DFT results

Calculations on CsMnTe2 in I-4m2 with r2SCAN yield a current polarization (j_↑ − j_↓)/(j_↑ + j_↓) of 100 %, a minimum plasma frequency over all directions of 1.21 eV, a largest principal plasma frequency of 2.24 eV, a resistivity–MFP product of 50.4 10⁻¹⁶ Ω m², a resistivity × electron MFP, best axis of 38.7 10⁻¹⁶ Ω m² and a ρ × λ (worst-case axis) of 126.9 10⁻¹⁶ Ω m².